Simulation summary

crystal, symmetry, case, method, remark, result
anhydrite (calcium sulphate), Cmcm, Li_Ca center, r²SCAN with HSE06 band edges, further charges may be stable, transition level above valence band (0/-1) 1.78 eV; transition level below conduction band (0/-1) 6.31 eV
URa2F8, C2/m, -, r²SCAN+U, -, site moments (U) 1.67 μB
CuCo4Zr5, P4/mmm, -, PET-OMat-S (machine-learned potential), without LO-TO splitting, highest zone-center phonon frequency 215 cm-1
GeBr2F10, P2_1/c, electron carriers, HSE06 with spin–orbit coupling, -, highest power factor over relaxation time (300 K) 5.1 ×10¹⁰ W/(m K² s); highest power factor over relaxation time (600 K) 11 ×10¹⁰ W/(m K² s); highest power factor over relaxation time (900 K) 14 ×10¹⁰ W/(m K² s)
Ra2OsO5(OH), Cm, 189Os Mössbauer spectrum, r2SCAN, -, isomer shift against a source of ¹⁸⁹Ir (Os) -2.02 mm/s
Ti4O5(001) (I4/m)/YSi2(10-10) (P6/mmm) interface, -, -, r²SCAN+rVV10, -, work of separation 1.87 J/m²; shortest distance across 2.47 Å; contact potential -2.49 eV
GaGeP, P3m1, sheared by +4.5% between the [0001] and [11-20] axes, PET-OMat-S (machine-learned potential), -, lowest optical phonon at the zone centre (negative if imaginary) 58.80 cm⁻¹
CdSrBaAs2, Cmc2_1, -, r²SCAN+D3(BJ)-ATM, -, hole mass (harmonic mean over directions) 0.292 m_e
Hf2Si, P63/mmc, -, r2SCAN, -, reflectance (450 nm) 52 %; reflectance (550 nm) 53 %; reflectance (633 nm) 53 %; reflectance (650 nm) 54 %
SiTe2, P21/c, at 300 K, r²SCAN+rVV10, -, median free path (heat carriers) 18 nm; median speed (heat carriers) 1.2 km/s; median lifetime (heat carriers) 14 ps
CsCdCmTe3, Cmcm, -, HSE06, -, theoretical band gap 2.28 eV
chalcopyrite AGSe, I-42d, electron carriers, r²SCAN with spin–orbit coupling, -, Seebeck coefficient at 900 K (doping 1e+18 per cm³) -349 μV/K; Seebeck coefficient at 900 K (doping 1e+19 per cm³) -176 μV/K; Seebeck coefficient at 900 K (doping 1e+20 per cm³) -63 μV/K